First-principles data

DFT-r2SCAN predicts that InSi23 (indium silicide) (Pm-3n) has a pressure coefficient of the highest-frequency mode of 9.0 cm-1/GPa, a Grüneisen constant of the highest-frequency vibration of 1.58, a minimum mode Grüneisen parameter γ_min (ω ≥ 50 cm-1) of -0.88 and a bulk modulus of elasticity of 83 GPa.

DFT-r2SCAN predicts that EuDy2S4 (europium dysprosium sulfide) (Pnma) has a pressure coefficient of the highest-frequency mode of 3.5 cm-1/GPa, a Grüneisen constant of the highest-frequency vibration of 0.59, a minimum mode Grüneisen parameter γ_min (ω ≥ 50 cm-1) of -0.6 and a bulk modulus of elasticity of 59 GPa.